DFT results

AMSET without the carriers' screening of phonons (r2SCAN's bands fitted to HSE06's, with spin-orbit coupling) run on orthorhombic Cu3TaSe2S2 (space group Cmm2), temperature: 600, bands: hse06, carriers: holes, doping: 19 finished: Seebeck coefficient with 10¹⁹ holes per cm³ at 600 K by AMSET = 427 μV/K, peak power factor with holes at 600 K by AMSET = 26.0 μW/(cm K²), peak power factor with holes at 600 K by AMSET along the best axis = 31.4 μW/(cm K²), ratio of the best axis's peak power factor with holes at 600 K by AMSET to the worst axis's at that doping = 1.4, peak figure of merit with holes at 600 K for an assumed lattice = 0.85
AMSET without the carriers' screening of phonons (r2SCAN's bands fitted to HSE06's, with spin-orbit coupling) run on monoclinic ordered Mg0.25Zn0.75Sb (space group P2_1), temperature: 600, bands: hse06, carriers: holes, doping: 19 finished: Seebeck coefficient with 10¹⁹ holes per cm³ at 600 K by AMSET = 299 μV/K, peak power factor with holes at 600 K by AMSET = 31.3 μW/(cm K²), peak power factor with holes at 600 K by AMSET along the best axis = 41.0 μW/(cm K²), ratio of the best axis's peak power factor with holes at 600 K by AMSET to the worst axis's at that doping = 1.9, peak figure of merit with holes at 600 K for an assumed lattice = 1.01
AMSET without the carriers' screening of phonons (r2SCAN's bands fitted to HSE06's, with spin-orbit coupling) run on Ag2GeTeSe2 (space group Cmc21), temperature: 600, bands: hse06, carriers: holes, doping: 19 finished: Seebeck coefficient with 10¹⁹ holes per cm³ at 600 K by AMSET = 333 μV/K, peak power factor with holes at 600 K by AMSET = 9.9 μW/(cm K²), peak power factor with holes at 600 K by AMSET along the best axis = 13.6 μW/(cm K²), ratio of the best axis's peak power factor with holes at 600 K by AMSET to the worst axis's at that doping = 2.6, peak figure of merit with holes at 600 K for an assumed lattice = 0.41